DFT results

crystal & symmetry & method & remark & result \\
\hline
BaAg$_{3}$In & #107 & rev-vdW-DF2 & - & unit cell volume (10 atoms) 259.8 Å³; volume per atom 25.98 Å³ \\
CaPb$_{3}$ & #221 & PBE+D3(BJ) & - & unit cell volume (Z = 1) 116.5 Å³; volume per atom 29.14 Å³ \\
Sc$_{3}$Al$_{2}$Ga$_{2}$N$_{7}$ & #160 & HSE06 & - & volume of the conventional unit cell (hexagonal axes, 42 atoms) 415.6 Å³ \\
zinc-blende cadmium monosulfide & - & PBE & - & unit cell volume (Z = 4) 209.3 Å³; volume per atom 26.16 Å³ \\
Ba3Sr4La3Gd3NiTe12 & P1 & r2SCAN & - & unit cell volume 946.9 Å³; number of formula units Z 1 \\
LaY2Cu & P4/mmm & SevenNet-0 (machine-learned potential) & - & cell volume 113.8 Å³; number of formula units Z 1; volume per atom 28.44 Å³ \\
K2Ag2Cd2SeS3 & P1 & r2SCAN & - & unit-cell volume 271.5 Å³; number of formula units Z 1 \\
Li$_{2}$MgY$_{3}$S$_{6}$ & #12 & vdW-DF-cx & - & unit cell volume (24 atoms) 468.6 Å³; volume per atom 19.53 Å³ \\
sodium chromate(VI) & #63 & r2SCAN & - & cell volume 376.0 Å³; number of formula units Z 4 \\
ZnSc$_{3}$N$_{2}$ & #194 & r2SCAN & - & volume of the conventional unit cell 171.6 Å³; number of formula units Z 2; volume per atom 14.30 Å³ \\
PdNi$_{2}$Co$_{2}$In & #156 & PBEsol & - & unit cell volume 76.15 Å³; number of formula units Z 1; volume per atom 12.69 Å³ \\
dicalcium ferrite & #121 & r2SCAN+U+rVV10 & - & unit-cell volume 229.9 Å³; number of formula units Z 2; volume per atom 12.77 Å³ \\
LuY5ZrN6F2 & R3m & r2SCAN+rVV10 & - & conventional cell volume (hexagonal axes) 618.8 Å³; number of atoms in the cell 45 \\
bismuth monotelluride & #216 & MS1 & - & unit cell volume 364.0 Å³; number of formula units Z 4 \\
Ba$_{3}$RhPt$_{2}$As$_{3}$ & #189 & r2SCAN & - & cell volume 232.8 Å³; number of atoms in the cell 9 \\
CaAu$_{2}$ & #74 & r2SCAN & - & unit cell volume (Z = 4) 268.3 Å³ \\
AlInCu$_{2}$ & #10 & SevenNet-l3i5 (machine-learned potential) & doubtful: it relaxed to a cell whose proportions differ from the given one's by over 8% & cell volume V (4 atoms) 62.68 Å³ \\
Cs2Ge2SiO7 & P-1 & r2SCAN+rVV10 & - & unit cell volume (24 atoms) 412.3 Å³ \\
Li$_{2}$HgSiS$_{3}$Se & #8 & r2SCAN & - & unit cell volume 342.6 Å³; number of formula units Z 2 \\
CuBe3O4 & I-42m & r2SCAN+U & - & unit-cell volume 125.9 Å³; number of atoms in the cell 16; volume per atom 7.870 Å³ \\
Fe$_{2}$Pd & #139 & PBEsol & - & unit-cell volume (Z = 2) 75.77 Å³; volume per atom 12.63 Å³ \\
Mg$_{3}$Ta$_{2}$W$_{3}$Au$_{4}$ & #123 & r2SCAN & - & unit-cell volume 206.6 Å³; number of formula units Z 1 \\
MgBeSe2 & P3m1 & PBEsol & - & volume of the conventional unit cell (Z = 1) 85.21 Å³ \\
In$_{2}$MoO$_{6}$ & #162 & vdW-DF-C09 & - & cell volume V 107.8 Å³; number of formula units Z 1 \\